DFT results

Formula  Symmetry  System  Method  Remark  Result
Zn<sub>3</sub>Sr<sub>2</sub>  Cmce  -  r2SCAN  -  Im ε<sub>inter</sub> at ħω = 3 eV 6.6; Im ε<sub>inter</sub> at ħω = 5 eV 3.4
Fe13Ge2  P-1  -  r2SCAN  -  magnetic polarization J 2.17 T; spin polarization of the density of states at the Fermi level -32 %
Y3Rh5Ga2  P4/mbm  -  r2SCAN  -  volume per atom 18 A^3/atom
Ba2MgIn3  Cm  -  r2SCAN  -  density of electronic states at ε<sub>F</sub> 0.46 per eV per atom
RuMgSi  P4/nmm  -  HSE06  -  calculated electronic band gap 0.0 eV
AcWO4F  C2/m  -  r2SCAN  -  NN W–O separation 1.76 Å; NN Ac–F separation 2.43 Å
YPd2Au6  C2/m  -  r2SCAN  -  bulk modulus 140 GPa
antifluorite Na<sub>2</sub>O(110) on top of rhombohedral Cs<sub>2</sub>O(10-14)  -  -  r²SCAN+rVV10 with HSE06 band edges  -  valence-band edge of the film above that of the substrate -0.427 eV; conduction-band edge of the film above that of the substrate 0.897 eV
Bi<sub>6</sub>La<sub>3</sub>SbAs<sub>2</sub>  C2/m  -0.5% biaxial strain in the (010) plane  PET-OMat-S (machine-learned potential)  doubtful: it relaxed to a cell whose proportions differ from the given one's by over 8%  strain energy per atom 0.502 meV/atom; average in-plane stress (tensile positive) -0.562 GPa
C15 NdPt<sub>2</sub>(111) on top of monoclinic Ta<sub>2</sub>O<sub>5</sub>(100)  -  -  r²SCAN+rVV10  -  shortest interfacial contact distance 2.30 Å; interface dipole -1.05 eV
Mg2ZnIn  I4/mmm  -  r2SCAN  -  average atomic basin volume of magnesium from Bader analysis 7.4 Å³; average atomic basin volume of zinc from Bader analysis 27.9 Å³; average atomic basin volume of indium from Bader analysis 37.5 Å³
GaPd<sub>6</sub>La<sub>2</sub>Si  Pmmn  -  r2SCAN  -  ε<sub>1</sub> at 633 nm -4.5; imaginary permittivity ε″ at 633 nm 18